Q: What does r²SCAN give for LuCuSi in P63mc, #186 (+3% biaxial strain in the (0001) plane)?
A: The strain normal to the (0001) plane is -3.510 %.

Q: What does r²SCAN give for MgCd2S3 in P-3m1, #164 (-1% biaxial strain in the (0001) plane)?
A: The strain normal to the (0001) plane is 0.773 %.

Task: estimate the HSE result for GaBPAs in R3m (+1.2% biaxial strain in the (0001) plane).
Answer: strain normal to the (0001) plane -0.392 %

Task: estimate the GGA-PBEsol result for IrPt4Ag3 in P3m1, #156 (+0.5% biaxial strain in the (0001) plane).
Answer: strain normal to the (0001) plane -0.466 %